Computed values

P1 Ru1 V1 (F-43m, No. 216) by r2SCAN meta-GGA => unit-cell volume 176.8 Å³, number of formula units Z 4
C2 Mo1 Nb2 Ta1 (P3m1, No. 156) by r²SCAN+rVV10 => unit-cell volume (Z = 1) 81.82 Å³, volume per atom 13.64 Å³
C5 Ge3 Hf2 Si6 (P3m1, No. 156) by PET-MAD-S 1.6 (machine-learned potential) => unit-cell volume 231.5 Å³, number of formula units Z 1
α-CdSO4 (Pmn21) by GGA-PBEsol => unit-cell volume (Z = 2) 147.2 Å³
BaFe2Se3 (Pnma) by r2SCAN meta-GGA => unit-cell volume (Z = 4) 610.3 Å³, volume per atom 25.43 Å³
Ag1 Cl6 Rb2 Sb1 (R-3, No. 148) by r²SCAN+rVV10 => unit-cell volume (hexagonal axes, Z = 3) 864.6 Å³, volume per atom 28.82 Å³
Cd1 Cl6 Cs1 Y1 (P312, No. 149) by r2SCAN meta-GGA => unit-cell volume (Z = 1) 317.7 Å³
tetragonal scheelite BiVO4 by PBE+D3 => unit-cell volume 307.7 Å³, number of atoms in the cell 24, volume per atom 12.82 Å³
C1 Sr1 Ti1 (P4_2/m, No. 84) by r2SCAN meta-GGA => unit-cell volume 259.1 Å³, number of formula units Z 4, volume per atom 21.59 Å³
Ba2 O18 Si7 Tc1 (P312, No. 149) by r²SCANh => unit-cell volume 361.5 Å³, number of formula units Z 1, volume per atom 12.91 Å³
In2 La1 Ni1 Si1 (Imm2, No. 44) by r2SCAN meta-GGA => unit-cell volume (10 atoms) 213.5 Å³, volume per atom 21.35 Å³
Br3 C6 I3 (C2/c, No. 15) by r²SCAN+D3(BJ) => unit-cell volume 1189 Å³, number of formula units Z 4
Ge2 Ni2 Y1 (P4/nmm, No. 129) by r²SCAN+rVV10 => unit-cell volume 155.9 Å³, number of atoms in the cell 10
Ge2 O8 Sr2 V1 (P4bm, No. 100) by PBE+U => unit-cell volume (Z = 2) 399.4 Å³
La3 Ni1 Si3 (Imm2, No. 44) by r2SCAN meta-GGA => unit-cell volume (Z = 2) 330.4 Å³
W2MoGe6 (C222) by GGA-PBE => unit-cell volume (18 atoms) 278.2 Å³
ReMo2WB8 (Pm) by PET-MAD-S 1.6 (machine-learned potential) => unit-cell volume 108.6 Å³, number of atoms in the cell 12
Cu2Bi2TiO4SeS (Cmcm) by MACE-MPA-0 (machine-learned potential) => unit-cell volume 679.5 Å³, number of atoms in the cell 44
Ge2 K2 O7 Pb2 (P-3, No. 147) by r2SCAN meta-GGA => unit-cell volume (Z = 1) 229.4 Å³
Ag1 Bi1 Cs2 (Cmcm, No. 63) by r²SCAN+rVV10 => unit-cell volume 680.6 Å³, number of formula units Z 4
N2 S1 Sr2 (C2/c, No. 15) by GGA-PBEsol => unit-cell volume (20 atoms) 394.1 Å³, volume per atom 19.71 Å³
CsLiSr2I6 (R3) by r²SCAN+rVV10 => unit-cell volume (hexagonal axes) 1352 Å³, number of formula units Z 3, volume per atom 45.05 Å³
tetragonal PbTiO3 by r2SCAN meta-GGA (remark: doubtful: it relaxed to a cell whose proportions differ from the given one's by over 8%) => unit-cell volume (Z = 1) 65.17 Å³
ordered Ti0.25Zr0.75S1.5Se0.5 (R-3m, No. 166) by r2SCAN meta-GGA => unit-cell volume (hexagonal axes) 847.3 Å³, number of atoms in the cell 36, volume per atom 23.54 Å³
Ba2 Nb1 O6 Zr1 (P4/mmm, No. 123) by SevenNet-0 (machine-learned potential) => unit-cell volume (Z = 1) 149.2 Å³, volume per atom 14.92 Å³
B4 Os1 Yb1 (Cmmm, No. 65) by r2SCAN meta-GGA => unit-cell volume 239.3 Å³, number of formula units Z 4
wurtzite HgTe (P63mc) by PET-MAD-S 1.6 (machine-learned potential) => unit-cell volume (Z = 2) 142.5 Å³
Ag2 As4 La1 Y1 (Cm, No. 8) by r²SCAN+rVV10 => unit-cell volume 343.0 Å³, number of atoms in the cell 16
AgSbO3 (C2/m) by SevenNet-0 (machine-learned potential) => unit-cell volume 299.1 Å³, number of formula units Z 4
Au8MnCu3 (C2/m) by HISS => unit-cell volume 386.7 Å³, number of formula units Z 2
La3 Li1 (Pm-3m, No. 221) by GGA-PBE => unit-cell volume 134.6 Å³, number of atoms in the cell 4
K3Mn5Al2Ge2O18 (P21) by r²SCAN+rVV10 => unit-cell volume 802.8 Å³, number of atoms in the cell 60